First-principles data

formula & space group & method & result \\
\hline
C$_{4}$H$_{14}$Br$_{4}$N$_{2}$Sn & P2$_{1}$/c, No. 14 & r²SCAN+rVV10 & principal EFG component V$_{zz}$ at the N site -3.92 ×10²¹ V/m²; nitrogen electric field gradient (EFG) asymmetry parameter 0.46; magnitude of the N quadrupole coupling constant 1.94 MHz; maximum nitrogen nuclear quadrupole resonance (NQR) frequency 1.68 MHz; principal EFG component V$_{zz}$ at the Sn site 3.41 ×10²¹ V/m²; tin electric field gradient (EFG) asymmetry parameter 0.59 \\
Pd$_{2}$CaSb$_{2}$ & I4/mmm, No. 139 & DFT (r2SCAN) & principal EFG component V$_{zz}$ at the Ca site -0.30 ×10²¹ V/m²; calcium electric field gradient (EFG) asymmetry parameter 0.00; magnitude of the Ca quadrupole coupling constant 0.296 MHz; maximum calcium nuclear quadrupole resonance (NQR) frequency 0.063 MHz; principal EFG component V$_{zz}$ at the Pd site 0.93 ×10²¹ V/m²; palladium electric field gradient (EFG) asymmetry parameter 0.00 \\